Ag1 Ga2 S4 (No. 111) / r²SCAN / energy above the hull (EAH) 98 meV/atom / E<sub>coh</sub> 3.46 eV/atom / total DOS at the Fermi energy 0.58 per eV per atom / Sommerfeld parameter γ from the bare DOS at E<sub>F</sub> 9.59 mJ/(mol K²) / crystallographic density D<sub>x</sub> 4.02 g cm⁻³
Hf6RhIn2 (P-62m) / r²SCAN / energy above the hull (EAH) 5 meV/atom / E<sub>coh</sub> 5.74 eV/atom / total DOS at the Fermi energy 0.96 per eV per atom / Sommerfeld parameter γ from the bare DOS at E<sub>F</sub> 20.34 mJ/(mol K²) / crystallographic density D<sub>x</sub> 12.2 g cm⁻³ / formation energy E<sub>f</sub> calculated with spin–orbit coupling (SOC) -0.368 eV/atom
LaMgRhGe2 (I-4m2) / r²SCAN / energy above the hull (EAH) 28 meV/atom / E<sub>coh</sub> 4.55 eV/atom / total DOS at the Fermi energy 0.35 per eV per atom / Sommerfeld parameter γ from the bare DOS at E<sub>F</sub> 4.15 mJ/(mol K²) / crystallographic density D<sub>x</sub> 6.90 g cm⁻³
Cr1 V1 W2 (No. 225) / r²SCAN / energy above the hull (EAH) 92 meV/atom / E<sub>coh</sub> 6.00 eV/atom / total DOS at the Fermi energy 0.48 per eV per atom / Sommerfeld parameter γ from the bare DOS at E<sub>F</sub> 4.52 mJ/(mol K²) / crystallographic density D<sub>x</sub> 13.95 g cm⁻³ / formation energy E<sub>f</sub> calculated with spin–orbit coupling (SOC) 0.027 eV/atom